Computed values

cubic CaTiO₃
functional: r²SCANh
unit cell volume (Z = 1): 56.70 Å³

cubic Ti₆PtAu (space group Pm3̄, no. 200)
functional: MS-B86bl
conventional cell volume: 129.5 Å³
number of atoms in the cell: 8